First-principles data

Q: What does r2SCAN+D3(BJ) give for Zr2N2BrI (Pmm2)?
A: The cell volume is 137.3 Å³ and the number of atoms in the cell is 6.

Q: What does r2SCAN give for HfAl3Si (P4/nmm)?
A: The cell volume is 169.3 Å³ and the number of atoms in the cell is 10.

Q: What does LDA give for Cd4ZnSeTe4 (I-4m2)?
A: The cell volume is 613.3 Å³ and the number of atoms in the cell is 20.

Task: estimate the PET-OMat-S (machine-learned potential) result for MgZnSn (P63/mmc).
Answer: cell volume 127.1 Å³, number of formula units Z 2 and volume per atom 21.18 Å³